Computed values

Formula, Symmetry, Functional, Remark, Result
Er3Ni6Ga2, #229, PBE, -, unit-cell volume 689.5 Å³; number of atoms in the cell 44
Sc2BiS, C2/m, MS1, -, unit-cell volume (Z = 2) 176.3 Å³
FeNiPt2, P4/mmm, r²SCAN, -, unit-cell volume 54.12 Å³; number of formula units Z 1
Pd3Pb4, #164, r2SCAN+rVV10, -, unit-cell volume 163.2 Å³; number of atoms in the cell 7
platinum monosilicide, #194, PBE, -, unit-cell volume 64.56 Å³; number of formula units Z 2; volume per atom 16.14 Å³
CuPt-ordered GaAlAs2, #160, PET-MAD-S 1.6 (machine-learned potential), -, unit-cell volume (hexagonal axes) 274.4 Å³; number of formula units Z 3
Pb2ZrSnO6, P4mm, MACE-MPA-0 (machine-learned potential), -, unit-cell volume 147.1 Å³; number of atoms in the cell 10; volume per atom 14.71 Å³
PbSnO2, #51, r2SCAN+rVV10, -, unit-cell volume (8 atoms) 150.6 Å³; volume per atom 18.83 Å³
ordered SnS1.5Te0.25Se0.25, #1, SevenNet-l3i5+D3(BJ) (machine-learned potential), -, unit-cell volume 303.1 Å³; number of atoms in the cell 12; volume per atom 25.26 Å³
cubic perovskite barium ruthenium trioxide, #221, PBE, doubtful, unit-cell volume 67.64 Å³; number of formula units Z 1
barite-type lead sulphate, -, optB86b-vdW, -, unit-cell volume (24 atoms) 319.2 Å³
lead zirconium oxide, #38, SevenNet-l3i5 (machine-learned potential), -, unit-cell volume 152.4 Å³; number of atoms in the cell 10
TaW2Mo2, #166, PBEsol, -, "unit-cell volume (hexagonal axes, 15 atoms) 238.2 Å³"
Sc3CoC4, #71, r2SCAN+rVV10, -, unit-cell volume 175.7 Å³; number of atoms in the cell 16
Nb3W3AlSn, R3, MS-PBEl, -, "unit-cell volume (hexagonal axes, 24 atoms) 403.9 Å³; volume per atom 16.83 Å³"
BeZn3SeTe3, Pmm2, PBEsol, -, unit-cell volume (8 atoms) 199.0 Å³; volume per atom 24.88 Å³
W6Co3NiAl6, #174, PBEsol, -, unit-cell volume 227.0 Å³; number of atoms in the cell 16; volume per atom 14.19 Å³
InTlTeSe, #46, PBEsol, -, unit-cell volume (Z = 4) 471.3 Å³; volume per atom 29.45 Å³
Mg3ZnF8, #44, PBEsol, -, unit-cell volume 532.2 Å³; number of formula units Z 4
RbCaH3, Pm-3m, PBE, -, unit-cell volume (Z = 1) 93.55 Å³
GST-225, #8, PET-OMat-S (machine-learned potential), -, unit-cell volume 581.0 Å³; number of atoms in the cell 18; volume per atom 32.28 Å³
LiAlO2, P63/mmc, MS-B86bl, -, unit-cell volume 79.39 Å³; number of atoms in the cell 8
MoTa2V3C3, #156, PBEsol, -, unit-cell volume (9 atoms) 107.3 Å³; volume per atom 11.92 Å³
CrNiSi2, #146, r²SCAN, -, unit-cell volume (hexagonal axes) 559.2 Å³; number of formula units Z 12